Simulation summary

| Formula | Symmetry | Case | Method | Remark | Result |
|---|---|---|---|---|---|
| Sr (10-11) on MgTe (10-10) | - | - | r2SCAN+rVV10 with HSE06 band edges | this method failed a lab check: a barrier's change between two metals on one substrate | n-type barrier height 0.80 eV; p-type barrier height 2.31 eV |
| rhombohedral NiAuIn₂ | R3m | - | r2SCAN | - | min. optical phonon freq. at Γ (imag. as negative) 52.09 cm⁻¹ |
| rhombohedral Pt₅Al₂O₄ | R-3m | - | r2SCAN | - | ΔE_f -1.56 eV per atom |
| Rb2MgSnTe4 | I-42m | 119Sn Mössbauer spectrum | r2SCAN+rVV10 | - | isomeric shift of Sn referred to CaSnO₃ or SnO₂ 1.78 mm/s; QS(Sn) 0.13 mm/s; V_zz(Sn) -1.58 ×10²¹ V/m²; tin electric field gradient (EFG) asymmetry parameter 0.00 |